DFT results

r2SCAN+rVV10 run on hexagonal BiTl in P6̄m2 finished: net magnetic moment μ = 0.00 μB per atom
r²SCAN run on orthorhombic Tl₅Pd₁₉ in Pmmm finished: net magnetic moment μ = 0.00 μB per atom
rSCAN run on FeAl in Pm-3m finished: net magnetic moment μ = 0.40 μB per atom
r2SCANh run on monoclinic SnZn₃₁O₁₆S₁₆ in C2 finished: net magnetic moment μ = 0.00 μB per atom
HSE06+D3 run on Tl2BaSe2 in R-3m finished: net magnetic moment μ = 0.00 μB per atom
r2SCAN+U+rVV10 run on trigonal ScMnTlBr₆ in P3̄1c finished: net magnetic moment μ = 0.00 μB per atom
GGA-PBEsol run on orthorhombic Co₆Fe₅Mn in Cmmm (remark: doubtful) finished: net magnetic moment μ = 1.28 μB per atom
r2SCANh run on tetragonal Al₈In₂₃YP₃₂ in P4̄2m finished: net magnetic moment μ = 0.00 μB per atom
r²SCAN run on Ni2InAs in Pmmn finished: net magnetic moment μ = 0.00 μB per atom
GGA-PBEsol run on orthorhombic CoPtFeMn in Imm2, -1.2% uniaxial strain along [100] finished: net magnetic moment μ = 0.00 μB per atom
r2SCAN+rVV10 run on Sr5Sb3 in P63/mcm finished: net magnetic moment μ = 0.12 μB per atom
r²SCAN run on Ti2V3H in I-4m2 finished: net magnetic moment μ = 0.00 μB per atom